InCu3 in No. 187 | HISS+SOC | mean Fermi velocity ⟨vF⟩ 11.78 10⁵ m/s
W2RuCu in Cmmm, on the lattice of W2RuPt | rSCAN (remark: doubtful) | mean Fermi velocity ⟨vF⟩ 4.628 10⁵ m/s
IrAl3 in No. 164 | r2SCAN meta-GGA (remark: doubtful) | mean Fermi velocity ⟨vF⟩ 5.731 10⁵ m/s
SrYAg2 in No. 123 | MS-B86bl | mean Fermi velocity ⟨vF⟩ 4.529 10⁵ m/s
CaIn3 in No. 221 | DFT (PBEsol) (remark: doubtful) | mean Fermi velocity ⟨vF⟩ 9.514 10⁵ m/s
CuAuIn2 in No. 123, under 10 GPa | DFT (PBEsol) (remark: doubtful) | mean Fermi velocity ⟨vF⟩ 9.748 10⁵ m/s
zirconium dialuminide in No. 191 | r2SCAN meta-GGA (remark: doubtful) | mean Fermi velocity ⟨vF⟩ 6.856 10⁵ m/s
BaNa2La in P4/mmm | r2SCAN meta-GGA (remark: doubtful) | mean Fermi velocity ⟨vF⟩ 2.555 10⁵ m/s
ordered AgIn0.5Ga0.5 in No. 123 | SG4 (remark: doubtful) | mean Fermi velocity ⟨vF⟩ 11.03 10⁵ m/s
Sr2RuGa in No. 160 | HSE06 hybrid DFT (remark: doubtful) | mean Fermi velocity ⟨vF⟩ 3.261 10⁵ m/s
In2NAs in No. 160 | MS2 (remark: doubtful) | mean Fermi velocity ⟨vF⟩ 3.685 10⁵ m/s
AuSnSb2 in Cmmm, at 2 GPa | r2SCAN meta-GGA | mean Fermi velocity ⟨vF⟩ 9.878 10⁵ m/s